Calculated properties

* Sb2CrO2S3 (I4/mmm), spins ferromagnetic: DFT-HSE06 (remark: doubtful: it includes the strain energy of another functional's geometry) E_form -0.6 eV atom⁻¹
* In3GaO6 (R-3), O vacancy, site 18f at 0.02 0.2 0.4: r2SCAN with HSE06 band edges (remark: further charges may be stable) (+2/+1) defect level above the top of the valence band 2.70 eV, (+2/+1) defect level below the bottom of the conduction band 0.29 eV, (+1/0) defect level above the top of the valence band 2.76 eV, (+1/0) defect level below the bottom of the conduction band 0.23 eV
* Nb2SnSSe5 (No. 156): r2SCAN+D3(BJ) calculated density 5.901 g/cm3, mean nearest-neighbor separation 2.605 Å, lattice parameter along the a axis 3.591 Å, cell parameter along the c axis 18.43 Å, average distance from the Nb site to its 6 nearest neighbors 2.593 Å
* ScSe2 (No. 12): DFT-r2SCAN mean atomic volume 24 Å³/atom
* Mg5AgAu6 (Immm): DFT-r2SCAN color coordinate L* 94, CIELAB a* -1, CIE 1976 b* coordinate 0.00, C*ab 1
* ErCl3 (No. 12): optB88-vdW E_form -2.5 eV atom⁻¹; vs observed: formation enthalpy = -959.5 kJ/mol
* BiAl2S4 (No. 126): DFT-HSE06 calculated smallest valence-to-conduction band separation at the same k-point 3.50 eV, calculated band gap including spin-orbit coupling 2.37 eV, calculated lowest direct bandgap including spin-orbit interaction 2.46 eV
* LaPdSn2Si (No. 107): DFT-r2SCAN E_form -0.6 eV atom⁻¹
* Ni3VTe2S2 (Cmm2): DFT-r2SCAN shortest V–S distance 2.19 Å, shortest Ni–S distance 2.22 Å, shortest Ni–Te distance 2.51 Å
* CsLiPuTe3 (No. 63): r2SCAN+rVV10 mean atomic volume 36 Å³/atom
* SrMgSn (No. 186): DFT-r2SCAN onset of interband transitions 1.08 eV, solar absorptance of an opaque sample 48 %, fraction of daylight transmitted by a 10-nm-thick film 15 %, width of the photon-energy range with hyperbolic dispersion 0.00 eV, ⟨ε2^inter⟩ (800–2500 nm) 3.6
* Y4N2S3 (C2/m): DFT-r2SCAN average LO phonon energy 52 meV